Calculated properties

1. Al4Ba3O9 in P-1, V_{Al}, Wyckoff position 2i (0.41, 0.18, 0.81): r2SCAN with HSE06 band edges (remark: further charges may be stable) emission FWHM at 300 K for electron capture in charge state -2 0.59 eV
2. GaLa3O6 in Cmc21, Ga_{La}, site 8b, x/a = 0.19, y/b = 0.39, z/c = 0.04: r2SCAN with HSE06 band edges (remark: further charges may be stable) emission FWHM at 300 K for hole capture in charge state -2 0.69 eV